According to r2SCANh, Mg2Ti3O8 (P63mc) has a cell volume of 281.1 Å³ and a number of formula units Z of 2.
At the PBE+D3(BJ) level, trigonal In<sub>4</sub>Se<sub>3</sub>S (#156) shows a unit cell volume of 457.7 Å³, a number of formula units Z of 2 and a volume per atom of 28.61 Å³.
According to MACE-MPA-0 (machine-learned potential), orthorhombic BaRhSi<sub>3</sub> (#42) has a unit cell volume of 395.1 Å³ and a number of atoms in the cell of 20.
According to DFT (r2SCAN), tetragonal ZrGaTl<sub>2</sub> (#139) has a unit cell volume (Z = 2) of 175.2 Å³.
According to DFT (r2SCAN), rhombohedral Li<sub>3</sub>Al<sub>2</sub> (#166) has a unit cell volume (hexagonal axes, 15 atoms) of 242.9 Å³ and a volume per atom of 16.19 Å³.
At the DFT (r2SCAN) level, tetragonal ScFePt<sub>2</sub> (#123) shows a unit-cell volume (Z = 1) of 61.48 Å³ and a volume per atom of 15.37 Å³.
At the MACE-MPA-0+D3(BJ) (machine-learned potential) level, CuPt-ordered In<sub>0.5</sub>Ga<sub>0.5</sub>Sb (#160) shows a volume of the unit cell (hexagonal axes, 12 atoms) of 380.7 Å³.
At the hybrid DFT (HSE06) level, monoclinic Bi<sub>4</sub>Si<sub>5</sub>O<sub>14</sub>(AsO<sub>4</sub>) (#6) shows a unit-cell volume (Z = 1) of 401.0 Å³.
At the BEEF-vdW level, orthorhombic LiEuPSe<sub>4</sub> (#40) shows a unit cell volume (28 atoms) of 761.3 Å³.
At the DFT (r2SCAN) level, NaCl-type TbP shows a unit cell volume of 185.0 Å³ and a number of formula units Z of 4.
At the SevenNet-l3i5 (machine-learned potential) level, monoclinic Zr<sub>6</sub>SiGe<sub>5</sub> (#5) shows a volume of the conventional unit cell (24 atoms) of 455.6 Å³.
According to r2SCAN+rVV10, triclinic Ag<sub>2</sub>CuAsO<sub>4</sub> (#1) has a volume of the conventional unit cell (8 atoms) of 105.4 Å³.
At the DFT (r2SCAN) level, cubic LiEu<sub>2</sub>(CN<sub>2</sub>)I<sub>3</sub> (#227) shows a unit cell volume (Z = 16) of 3508 Å³ and a volume per atom of 24.36 Å³.
At the DFT (r2SCAN) level, TiAlO₃ (Pnma) shows a unit-cell volume (20 atoms) of 179.0 Å³ and a volume per atom of 8.952 Å³.
According to DFT-PBEsol, rhombohedral CaNi<sub>4</sub>Sb<sub>2</sub> (#166) has a unit-cell volume (hexagonal axes, 21 atoms) of 349.3 Å³ and a volume per atom of 16.63 Å³.
According to DFT (r2SCAN), BaGeBi₂ (Cmcm) has a unit cell volume (16 atoms) of 518.0 Å³.
At the PET-OMat-S (machine-learned potential) level, Ir2Rh3NiPt (P-1) shows a unit cell volume of 195.9 Å³ and a number of formula units Z of 2.
According to DFT (r2SCAN), Fe5Ni4 (I4/mmm) has a volume of the conventional unit cell of 203.8 Å³ and a number of formula units Z of 2.
According to DFT (r2SCAN), hexagonal La<sub>3</sub>Tm<sub>3</sub>AuBi<sub>2</sub> (#189) has a volume of the unit cell of 275.7 Å³ and a number of formula units Z of 1.
According to PET-MAD-S 1.6 (machine-learned potential), orthorhombic RaAu<sub>2</sub>Br<sub>6</sub> (#71) has a unit cell volume (18 atoms) of 584.2 Å³.
According to r2SCAN+rVV10, tetragonal Li<sub>2</sub>Cd<sub>13</sub>Sn<sub>2</sub>Te<sub>16</sub> (#111) has a cell volume V (Z = 1) of 1146 Å³.
According to PET-MAD-S 1.6 (machine-learned potential), orthorhombic Mg<sub>6</sub>Zn<sub>5</sub>In (#44) has a unit-cell volume (Z = 2) of 460.9 Å³.
According to DFT (LDA), tetragonal ordered In<sub>0.2</sub>Al<sub>0.8</sub>Sb (#82) has a cell volume V of 586.4 Å³ and a number of atoms in the cell of 20.
At the r2SCAN+U level, tetragonal LiFeF<sub>4</sub> (#113) shows a volume of the conventional unit cell (12 atoms) of 132.5 Å³.